Crystal & Symmetry & Method & B_0 [GPa] \\
\hline
rhombohedral AlBiF6 & R-3 & r²SCAN & 21 \\